Simulation summary

CsTaW6SbO24(NO2) (No. 146) was studied in r²SCAN+U, where its unit-cell volume (hexagonal axes) equals 1651 Å³, its number of atoms in the cell equals 108 and its volume per atom equals 15.29 Å³. Within DFT-PBEsol, Pd4Co3NiGe4 (No. 121) is found to have a cell volume (Z = 2) of 317.4 Å³.